DFT results

Compound & Space group & Method & Remark & Result \\
\hline
As2Sn2Te5 & P-3m1 & r2SCAN + SOC & The undoped crystal's own electrons and holes change the coefficient by 10 μV/K or more up to 10¹⁹ per cm³ at 300 K, up to 10²⁰ at 600 K and up to 10²⁰ at 900 K, and the second set's often at heavier doping and lower temperature too. Those values hang on the gap, and on giving electrons and holes the same relaxation time. r2SCAN usually makes a gap too narrow & relaxation-time-normalized electrical conductivity of the undoped crystal at 300 K 1.4 ×10¹⁸ per Ω m s; relaxation-time-normalized electrical conductivity of the undoped crystal at 600 K 6.5 ×10¹⁸ per Ω m s; relaxation-time-normalized electrical conductivity of the undoped crystal at 900 K 14 ×10¹⁸ per Ω m s \\
Ag3BiCd2O6 & C2/m & r2SCAN + SOC & The undoped crystal's own electrons and holes change the coefficient by 10 μV/K or more up to 10²¹ per cm³ at 300 K, up to 10²¹ at 600 K and up to 10²¹ at 900 K, and the second set's often at heavier doping and lower temperature too. Those values, of which some even have their sign reversed, hang on the overlap, and on giving electrons and holes the same relaxation time. r2SCAN can close a real gap. HSE06 gives these bands a gap of 0.76 eV & undoped electrical conductivity over relaxation time along the best-conducting direction at 300 K 5.2 ×10¹⁸ per Ω m s; undoped electrical conductivity over relaxation time along the best-conducting direction at 600 K 9.8 ×10¹⁸ per Ω m s; undoped electrical conductivity over relaxation time along the best-conducting direction at 900 K 15 ×10¹⁸ per Ω m s; second-largest eigenvalue of the σ/τ tensor at zero doping and 300 K 4.3 ×10¹⁸ per Ω m s; second-largest eigenvalue of the σ/τ tensor at zero doping and 600 K 8.1 ×10¹⁸ per Ω m s; second-largest eigenvalue of the σ/τ tensor at zero doping and 900 K 12 ×10¹⁸ per Ω m s \\